DFT results

Task: estimate the r2SCAN+rVV10 result for non-crystalline Zr0.64Si0.36O2 (remark: a learned potential made the glass; this method failed its lab check; its conductivities tend to be low).
Answer: κAF at room temperature 0.839 W/m·K and thermal diffusivity a (T = 300 K) 0.371 mm²/s

Task: estimate the DFT-r2SCAN result for a (10-11)-oriented IrSrBa3O6 surface (No. 167) (top layer a half-occupied layer of Ba, then O, from the bulk band edges) (remark: The ionisation energy lies outside the usual range, so it may be wrong).
Answer: E_vac − E_CBM 3.3 eV

Task: estimate the DFT-r2SCAN result for the Ho–Ru exchange defect in double perovskite RuHoBa2O6 (charge: 0).
Answer: swap energy ΔE_swap for two nearby atoms 3.03 eV

Task: estimate the r2SCAN with HSE06's shift result for non-crystalline Si0.87Al0.13O1.935 (remark: a learned potential made the glass).
Answer: calculated band gap energy by the Tauc method 7.238 eV and index of refraction (n) for 633 nm light 1.476

Task: estimate the DFT-r2SCAN result for Ag3CsS2 (No. 12).
Answer: E_form -0.5 eV atom⁻¹

Q: What does DFT-r2SCAN give for scheelite-type MoSrO4 (No. 88)?
A: The specific isochoric heat capacity cv at T = 298 K is 0.460 J/(g K).

Q: What does DFT-r2SCAN give for CrBeDy3S7 (No. 173) (T = 600 K)?
A: The κL ∥ a (within one 100 nm grain) is 0.73 W/m·K, the grain-interior phonon thermal conductivity parallel to b at 100 nm grain size is 0.73 W/m·K and the single-grain lattice thermal conductivity κl (c axis, 100 nm grain) is 1.4 W/m·K.

Task: estimate the DFT-r2SCAN result for GaCa2GeN (No. 11).
Answer: ΔE_hull 0.0 meV atom⁻¹, energy of cohesion 3.98 eV atom⁻¹ and mass density 3.89 g/cm³

Q: What does DFT-r2SCAN give for sillimanite (Al2SiO5)?
A: The peak center of the strongest Raman line is 962 cm-1, the strongest Raman peak area as % of total spectral area is 17, the Raman efficiency of the strongest peak is 6.4 ×10⁻⁹ per cm per sr, the Raman scattering efficiency integrated over the whole spectrum is 39 ×10⁻⁹ per cm per sr and the average electronic dielectric constant is 2.74.

Task: estimate the DFT-r2SCAN result for AuCuLa2 (No. 38).
Answer: DOS at the Fermi level 0.63 per eV per atom

Q: What does the bands' velocities (r2SCAN, with PBEsol's spin-orbit correction) give for Ga2Ta3 (No. 127)?
A: The plasma frequency (r2SCAN, with any SOC correction) is 3.66 eV.

Task: estimate the DFT-r2SCAN result for Pt2Ca4N (No. 139).
Answer: average Bader charge of Ca 1.38 e, average Bader charge of Pt -1.80 e and average Bader charge of N -1.94 e

Task: estimate the r2SCAN+rVV10 result for NiSi8As8S7 (No. 1).
Answer: mass density 3.48 g/cm³, formation energy with respect to competing phases 166 meV atom⁻¹ and energy of cohesion 3.97 eV atom⁻¹

Task: estimate the DFT-r2SCAN result for HfCoKS3 (No. 11).
Answer: ΔE_hull 0.0 meV atom⁻¹, energy of cohesion 4.90 eV atom⁻¹, mass density 4.68 g/cm³ and ΔEf with SOC -1.433 eV atom⁻¹

Task: estimate the DFT-r2SCAN result for Al4BaAs2O12 (No. 87) (T = 300 K).
Answer: median free path of the heat carriers 50 nm, median speed of heat-carrying phonons 3.5 km s⁻¹ and median heat-carrier lifetime 17 ps

Task: estimate the r2SCAN+rVV10 result for Ba3Zr2S7 (Cmmm).
Answer: hole mass along the a-axis 0.93 m_0, effective mass of holes in the b direction 1.1 m_0 and m*h,∥c 47 m_0

Q: What does r2SCAN+rVV10 give for C6H9ClN4O5 (No. 2)?
A: The density of states effective mass for electrons is 4.5 m_0, the NC (300 K) is 2.4e+20 cm⁻³, the energy separation to the next conduction band is 0.02 eV, the effective mass of holes is 3.0 m_0, the DOS effective mass m*_DOS (holes) is 4.4 m_0 and the Nv at room temperature is 2.3e+20 cm⁻³.

Task: estimate the DFT-PBEsol result for Ag4La (No. 139).
Answer: volume per atom 21 A^3/atom

Q: What does r2SCAN and r2SCAN+rVV10 give for Mg3Se2S (No. 9)?
A: The low-frequency dielectric constant is 7.

Q: What does a dielectric-dependent hybrid with spin–orbit coupling give for the BiScO3–CaZr0.5Ti0.5O3 heterointerface (substrate: BiScO3(001))?
A: The valence band discontinuity ΔEv (positive if higher in BiScO3) is 0.984 eV, the calculated energy gap of BiScO3 is 3.488 eV and the calculated energy gap of CaZr0.5Ti0.5O3 is 4.654 eV.

Q: What does DFT-r2SCAN give for AgLa2Ba (No. 99)?
A: The bare Drude plasma energy is 3.00 eV, the lowest principal unscreened plasma frequency is 2.57 eV, the lowest plasmon energy is 9.23 eV, the −ε1/ε2 at 633 nm is 0.56, the solar absorptance αs (opaque) is 39 % and the T_lum (film thickness 10 nm) is 34 %.

Q: What does DFT-HSE06 give for PuPaNa2Te4 (No. 10)?
A: The calculated single-spin-channel band gap is 2.19 eV.

Task: estimate the OFR2 result for kesterite SnZnCu2S4.
Answer: calculated electronic band gap 0.2 eV

Task: estimate the DFT-r2SCAN result for a (110)-oriented Ir2MgO6 surface (No. 136) (top layer 2 O, then O).
Answer: specific surface energy 1.3 J m-2